DFT results

PtNi5 (space group P-3m1) / PET-OMat-S (machine-learned potential) / unit cell volume (6 atoms) 71.14 Å³
MgCdZn4P4 (space group C2/m) / MACE-MPA-0 (machine-learned potential) / unit cell volume 370.4 Å³ / number of formula units Z 2
ordered Cd0.25Zn0.75Se0.5Te0.5 (space group P3m1) / DFT (LDA) / unit cell volume 205.0 Å³ / number of atoms in the cell 8
Nd2GeO5 (space group P2_1/c) / DFT-r2SCAN / unit cell volume (Z = 4) 464.6 Å³